DFT results

Task: estimate the r²SCAN result for half-Heusler NbRuSb.
Answer: high-frequency dielectric constant 20.1, ε_ion 14.8, refractive index n 4.49, birefringence magnitude 0.000, reflectivity below the band gap 0.404 and electronic polarisability 12.1 Å³ per formula unit